Calculated properties

We ran r²SCAN+rVV10 on In2ZrSe3 [P2_1/m] and found that its total magnetic moment is 0.00 μB per formula unit.

When RhPtZn2 [Fm-3m] is calculated with DFT (r2SCAN), the total magnetic moment is 0.00 μB per formula unit.

When YAlSe3 [Cmc2_1] is calculated with rev-vdW-DF2, the total magnetic moment is 0.00 μB per formula unit.

When RbIn4 [I4/mmm] is calculated with r²SCAN+rVV10, the total magnetic moment is 0.00 μB per formula unit.

We ran DFT-PBEsol on Pd7Se2 [P21/c] and found that its total magnetic moment is 0.00 μB per formula unit.

When Mo3Tc4RuAl2 [P4/mmm] is calculated with DFT-PBEsol, the total magnetic moment is 0.00 μB per formula unit.

When La2Ru3Co [R-3m] is calculated with DFT-PBEsol, the total magnetic moment is 0.72 μB per formula unit.

When S4O7F8 [P1] is calculated with r²SCAN+D4, the total magnetic moment is 0.00 μB per formula unit.

When La6Ni6P16S [R3m] is calculated with DFT (r2SCAN), the total magnetic moment is 0.00 μB per formula unit.

We ran DFT-PBE on Mg3FeGe2 [Cmmm] and found that its total magnetic moment is 0.00 μB per formula unit.

We ran mBEEF on RbCaVI4Cl2 [C2] (remark: another spin order may be lower) and found that its total magnetic moment is 2.00 μB per formula unit.

When Mn2InGa [P4/mmm] is calculated with MS2 (remark: another spin order may be lower), the total magnetic moment is 5.26 μB per formula unit.